We ran r²SCAN+U on nickel aluminum chromium oxide (NiAlCrO4) [P41] and found that its vibrational entropy at 50 K is 2.8 J/(mol K), its vibrational entropy at 100 K is 15.4 J/(mol K), its vibrational entropy at 200 K is 56.0 J/(mol K), its vibrational entropy at 298 K is 98.0 J/(mol K), its vibrational entropy at 600 K is 198.1 J/(mol K) and its vibrational entropy at 1000 K is 282.1 J/(mol K). When MgScTiCSn [Pmmm] is calculated with PBEsol+DMFT, the γ is 9.190 mJ/(mol K²).